Computed values

Crystal; Symmetry; System; Method; Trap level Et − Ev (+/0) [eV]; Trap level Et − Ev (0/-) [eV]
monoclinic hafnium dioxide; P21/c; Lu_Hf–F_O center; PBE0; 0.60; 6.06